Calculated properties

Formula	Space group	Method	Remark	Result
tetragonal Ti$_2$TaPt$_9$	P4/mmm, No. 123	r2SCAN meta-GGA	-	total spin moment per formula unit 0.00 μB
tetragonal Ti$_6$Os$_5$Hg	P4/mmm, No. 123	r2SCAN meta-GGA	-	total magnetic moment per formula unit 0.00 μB
La2MnSbO7	Imma	r2SCAN meta-GGA	-	total magnetic moment per formula unit 4.00 μB
monoclinic Ti$_2$CrFe$_2$Ga	C2/m, No. 12	r2SCAN meta-GGA	the magnetic order is undecided	total magnetic moment 1.28 μB per formula unit
monoclinic LuFe$_4$B$_3$O$_{10}$	Cm, No. 8	r2SCAN meta-GGA	-	total spin moment 0.02 μB per formula unit
tetragonal HfMnPt$_2$	I4/mmm, No. 139	r2SCAN meta-GGA	-	net moment 0.00 μB per formula unit
orthorhombic FeMn$_2$Si$_2$	Immm, No. 71	vdW-DF-cx	another spin order may be lower	net moment 6.61 μB per formula unit
cubic Sr2Si	Fm-3m	r2SCAN meta-GGA	-	total magnetic moment 0.00 μB per formula unit
hexagonal PrAuIn	P$\bar{6}$2m, No. 189	r2SCAN meta-GGA	4f moments left out	net magnetic moment per formula unit 0.00 μB
monoclinic Na$_4$Co$_2$Ge$_3$O$_{10}$	C2/m, No. 12	r2SCAN+U	-	magnetic moment per formula unit 0.00 μB
orthorhombic CdBeS$_2$	Pca2$_1$, No. 29	r2SCAN+rVV10	-	magnetic moment per formula unit 0.00 μB
Ba5Pt2Ga2O5	P4/mmm	r2SCAN meta-GGA	-	magnetic moment 0.00 μB/formula unit
monoclinic K$_2$SrHgF$_6$	P2$_1$/c, No. 14	r2SCAN meta-GGA	-	magnetic moment 0.00 μB/formula unit
tetragonal V$_4$Cr$_3$Fe	P4/mmm, No. 123	r2SCAN meta-GGA	-	total magnetic moment per formula unit 1.42 μB
BaSrCaMgSi2O8	P3m1	r2SCAN meta-GGA	-	net magnetic moment 0.00 μB per formula unit
rhombohedral Hf$_4$CN$_3$	R$\bar{3}$m, No. 166	r2SCAN meta-GGA	-	total magnetic moment 0.00 μB per formula unit
tetragonal TaSiAs	P4/nmm, No. 129	r2SCAN meta-GGA	-	magnetic moment 0.00 μB/formula unit
tetragonal uranyl sulfate	P4$_2$/m, No. 84	r2SCAN meta-GGA	-	net moment 0.00 μB/formula unit
V2Fe3Pt3	Pmmm	r2SCAN meta-GGA	-	magnetic moment 3.77 μB per formula unit
monoclinic VSnTaS$_6$	Cm, No. 8	rev-vdW-DF2	another spin order may be lower	total magnetic moment 1.02 μB/formula unit
SrLu2O4	Cmcm	r2SCAN meta-GGA	-	total spin moment per formula unit 0.00 μB
TiCu2Al2	I4/mmm	r2SCAN+rVV10	another spin order may be lower	net moment 0.84 μB per formula unit
orthorhombic AgNiPbO$_4$	Imma, No. 74	PBE+U	another spin order may be lower	net magnetic moment 1.00 μB per formula unit
Ba2Pt2Ge	Fdd2	GGA-PBE	-	total spin moment 0.00 μB per formula unit